DFT results

## CaSc2In3 in P4/mmm
DFT (r2SCAN) results
energy above hull: 42 meV/atom
cohesive energy: 3.41 eV/atom
states at Fermi level: 0.67 per eV per atom
unenhanced Sommerfeld coefficient: 9.54 mJ/(mol K²)
density: 5.44 g/cm³

## Zr2Rh3Sn2 in R3m, #160
DFT (r2SCAN) results
energy above hull: 0.0 meV/atom
cohesive energy: 5.76 eV/atom
states at Fermi level: 0.51 per eV per atom
unenhanced Sommerfeld coefficient: 8.47 mJ/(mol K²)
density: 9.25 g/cm³
formation energy with spin-orbit coupling: -0.864 eV/atom

## FrRu2O8 in R-3m, #166
DFT (r2SCAN) results
energy above hull: 25 meV/atom
states at Fermi level: 0.67 per eV per atom
unenhanced Sommerfeld coefficient: 17.3 mJ/(mol K²)
density: 4.30 g/cm³
formation energy with spin-orbit coupling: -0.967 eV/atom

## Ni3SiB in C2/m
DFT (r2SCAN) results
energy above hull: 65 meV/atom
cohesive energy: 5.32 eV/atom
states at Fermi level: 0.28 per eV per atom
unenhanced Sommerfeld coefficient: 3.30 mJ/(mol K²)
density: 7.28 g/cm³

## ZrNi8Au3 in R3m
DFT (r2SCAN) results
energy above hull: 95 meV/atom
cohesive energy: 4.55 eV/atom
states at Fermi level: 0.71 per eV per atom
unenhanced Sommerfeld coefficient: 20.2 mJ/(mol K²)
density: 12.36 g/cm³
formation energy with spin-orbit coupling: -0.131 eV/atom

## HfNi7As2 in I4/mmm
DFT (r2SCAN) results
energy above hull: 47 meV/atom
cohesive energy: 4.78 eV/atom
states at Fermi level: 0.38 per eV per atom
unenhanced Sommerfeld coefficient: 8.8 mJ/(mol K²)
density: 9.43 g/cm³
formation energy with spin-orbit coupling: -0.317 eV/atom

## Zr6RuRh5 in Cmmm
DFT (r2SCAN) results
energy above hull: 69 meV/atom
cohesive energy: 6.41 eV/atom
states at Fermi level: 0.83 per eV per atom
unenhanced Sommerfeld coefficient: 23.5 mJ/(mol K²)
density: 9.14 g/cm³

## Y3Co2In in P4/mmm
DFT (r2SCAN) results
energy above hull: 36 meV/atom
cohesive energy: 4.33 eV/atom
states at Fermi level: 0.44 per eV per atom
unenhanced Sommerfeld coefficient: 6.30 mJ/(mol K²)
density: 6.28 g/cm³